[HSE06+SOC] La4Te3S4 in C2/m, electrons: maximum S²σ/τ at room temperature = 35 ×10¹⁰ W/(m K² s), maximum S²σ/τ at 600 K = 56 ×10¹⁰ W/(m K² s), maximum S²σ/τ at 900 K = 67 ×10¹⁰ W/(m K² s)
[PET-OMat-S (machine-learned potential)] In3Cu2Co in P-3m1: lowest optical phonon frequency at Γ (imaginary shown as negative) = 64.14 cm-1
[r2SCAN meta-GGA] NiAs in P-6m2: mean Bader charge on nickel atoms = 0.15 e, mean Bader charge on arsenic atoms = -0.15 e
[HSE06 hybrid DFT] Na2HgF4 in I41/amd: theoretical minimum direct band gap = 4.53 eV, theoretical band gap including spin-orbit coupling = 4.02 eV, theoretical SOC-corrected minimum direct gap = 4.40 eV